Computed values

Compound  Space group  Method  Conventional cell volume (hexagonal axes) [Å³]  Number of formula units Z
Y3MoO6  R-3  DFT-HSE06  842.1  6